{"compound": "corundum (Al2O3)", "system": "complex of a Ga-on-Al substitution and a Si-on-Al substitution", "method": "HSE06 hybrid DFT", "metastable (+1/0) donor level above the valence band [eV]": 7.24, "metastable donor ionization energy (+1/0) [eV]": 0.87, "metastable acceptor ionization energy (0/-1) [eV]": 6.69, "metastable (0/-1) acceptor level below the conduction band [eV]": 1.41, "metastable (-1/-2) double acceptor level above the valence band [eV]": 7.79, "metastable (-1/-2) double acceptor level below the conduction band [eV]": 0.32}
{"compound": "zinc-blende GaSb", "space_group": "F-43m", "system": "Be on Ga's site next to Ga on Sb's site", "method": "r2SCAN meta-GGA", "metastable (-1/-2) double acceptor level above the valence band [eV]": 0.42, "metastable (-2/-3) triple acceptor level above the valence band [eV]": 0.51}